DFT results

Compound; Symmetry; Method; Layer strain when freed [%]; Layer spacing in the crystal [Å]; Shortest contact between layers [Å]
AgTlICl; P3m1, trigonal; r2SCAN+rVV10; 3.1; 7.33; 3.65